NaSCN (sodium thiocyanate) (Pnma, no. 62), (011) facet by r2SCAN+rVV10 → surface energy 0.20 J/m2